{"formula": "cubanite (CuFe2S3)", "xc": "DFT-LDA", "remark": "it relaxed far from the starting structure", "formation energy from the elements [eV atom⁻¹]": -0.4}
{"formula": "NaMnCl3 (sodium manganese trichloride)", "sg": "R-3", "lab value": "formation enthalpy -214.5 kcal/mol (298 K, solution calorimetry)", "xc": "r2SCAN+U", "formation energy from the elements [eV atom⁻¹]": -1.8}